First-principles data

| Crystal | Space group | System | Method | Remark | Result |
|---|---|---|---|---|---|
| L12 FePd3 | - | (110) in-plane biaxial strain of +3% | SevenNet-l3i5 (machine-learned potential) | - | volume 15.3 Å³/atom |
| Cu2WS4/MoSi2N4 van der Waals heterostructure | - | - | HSE06 with r2SCAN's spin-orbit shift | - | theoretical lower sheet's gap 2.396 eV; theoretical upper sheet's gap 2.485 eV |
| In3GaTeSe2S | P2/m, no. 10 | +2.25% shear deformation between [100] and [010] | r2SCAN+D3(BJ) | - | theoretical band gap 0.72 eV |
| InAl2SeS2 | C2/m | - | HSE06+D3(BJ) | - | volume 23.4 Å³/atom |
| Fe8Al4C | Pmm2, no. 25 | - | r2SCAN | - | magnetic moment 0.00 μB/atom |
| MgTi3O6 | R3, no. 146 | - | r2SCAN | - | largest atomic moment 0.50 μB; magnetisation 0.23 T; size of the spin polarisation at Fermi level 100 %; lead of parallel spins over the best other order 16 meV per magnetic atom |
| calcium scandium oxide | P2_1/m, no. 11 | - | r2SCAN | - | formation energy -3.63 eV/atom |
| BaScCu2Ge2 | P-3m1, no. 164 | - | PET-OMat-S (machine-learned potential) | - | bulk modulus 66 GPa |
| RuNiCuGa | F-43m, no. 216 | - | HISS | - | bulk modulus 210 GPa |
| Ga2BAs3 | Cc, no. 9 | H_i defect | r2SCAN, against HSE06's band edges | - | defect's donor level, below the conduction-band bottom 1.09 eV; defect's deepest level, from the nearer band edge 0.49 eV; defect's acceptor level, above the valence-band top 0.49 eV; formation energy of interstitial H⁺ at the valence-band top 1.67 eV |
| Rb2TeI2Br4 | I4/m | - | HSE06 | - | theoretical least direct gap 2.64 eV; theoretical band gap with spin-orbit coupling 2.09 eV; theoretical least direct gap with spin-orbit coupling 2.45 eV |
| Ca2Rh3Ga5 | Ibam, no. 72 | - | r2SCAN | - | states at the Fermi level 0.53 per eV per atom |
| TaMnPt6 | P4/mmm, no. 123 | - | r2SCAN | - | states at Fermi level with spin-orbit coupling 0.48 per eV per atom; cohesive energy with spin-orbit coupling 5.87 eV/atom |
| Na2MnF4 | Fmmm | - | HSE06 | - | magnetic moment 0.00 μB/atom |
| CuCo4GaS8 | F-43m, no. 216 | - | r2SCAN | - | largest shear thickness coupling k2 0.1 %; largest clamped film e31f 0.08 C/m²; largest harvesting figure 0.06 GPa |
| Li2MgSnSe4 | P2/m | - | PBEsol | - | lowest optical phonon at the zone centre (negative if imaginary) 54.79 cm⁻¹ |
| Al4Sb3As | R-3m | - | PBEsol | - | density of states within about 0.2 eV of the Fermi level 0.413 states/eV per atom; shear modulus (Hill average) 27.11 GPa; Young's modulus (Hill average) 72.22 GPa; elastic constant C11 104.9 GPa; elastic constant C12 49.24 GPa; elastic constant C13 57.40 GPa |
| Ta2NbSb | P4_2/mmc, no. 131 | - | r2SCAN | - | unscreened plasma energy of free electrons 2.55 eV; lowest plasmon 20.51 eV; sunlight absorbed by an opaque piece 42 %; daylight through a 10 nm film 17 %; width of hyperbolic range 0.00 eV; mean interband ε2 from 800 to 2500 nm 44 |
| alluaudite-type Na2MnFe2(PO4)3 | - | - | r2SCAN+U | - | magnetic moment 0.00 μB/atom |
| Zr2I3Br3 | P-62m | - | r2SCAN+rVV10 | - | field gradient Vzz (Zr) -12.0 ×10²¹ V/m²; field gradient's asymmetry (Zr) 0.00; quadrupole coupling size (Zr) 51.2 MHz; highest NQR line (Zr) 15.4 MHz; field gradient Vzz (I) -17.7 ×10²¹ V/m²; field gradient's asymmetry (I) 0.69 |
| Fe3O2F4 | C2, no. 5 | - | r2SCAN+U | - | mean Bader basin volume (Fe) 8.3 Å³; mean Bader basin volume (O) 13.5 Å³; mean Bader basin volume (F) 12.6 Å³ |
| MgNi | Fd-3m | - | r2SCAN | - | field gradient Vzz (Mg) -1.18 ×10²¹ V/m²; field gradient's asymmetry (Mg) 1; quadrupole coupling size (Mg) 5.67 MHz; highest NQR line (Mg) 1.50 MHz |
| hexagonal LiZnSb | P63mc | at 300 K | r2SCAN | - | frequency below which heat is carried in 100 nm grains (50%) 51 cm-1; frequency below which heat is carried in 100 nm grains (90%) 114 cm-1 |
| PtTeSe4 | C2/m | interstitial Se, in the growth that favours it most | r2SCAN+rVV10 with HSE06 band edges | further charges may be stable | formation energy with Fermi level at valence band top (charge 0) 1.16 eV; formation energy with Fermi level at valence band top (charge -2) 1.37 eV |